{"compound": "Mo₃ZrNa₂O₁₂", "space_group": "C2/c, #15", "method": "hybrid DFT (HSE06)", "calculated bandgap [eV]": 4.18}